[r²SCAN, against HSE06's band edges] Ag2BeSiS4 [I-4, No. 82], Na_i center: donor level below the CBM = 0.69 eV, acceptor ionisation energy (EA − EV) = 2.69 eV, depth ΔE of the deepest defect level from the closer of Ec and Ev = 0.69 eV
[r²SCAN, against HSE06's band edges] ordered Cd0.75Zn0.25Te [I-42m, No. 121], H_i center: donor level below the CBM = 0.52 eV, depth ΔE of the deepest defect level from the closer of Ec and Ev = 0.52 eV, acceptor ionisation energy (EA − EV) = 1.12 eV, formation energy of interstitial H⁺ with the Fermi level at the valence band maximum = 1.01 eV
[r²SCAN, against HSE06's band edges] LiScSe2 [R-3m], interstitial H: donor level below the CBM = 0.73 eV, depth ΔE of the deepest defect level from the closer of Ec and Ev = 0.73 eV, acceptor ionisation energy (EA − EV) = 1.27 eV, formation energy of interstitial H⁺ with the Fermi level at the valence band maximum = 0.84 eV
[r²SCAN, against HSE06's band edges] Ga5As3P2 [Imm2], As on Ga's site: donor level below the CBM = 0.97 eV, acceptor ionisation energy (EA − EV) = 1.80 eV, depth ΔE of the deepest defect level from the closer of Ec and Ev = 0.89 eV